Task: estimate the r2SCAN result for ScCuSi₂O₆ in R32.
Answer: conventional cell volume (hexagonal axes) 255.6 Å³ and number of atoms in the cell 30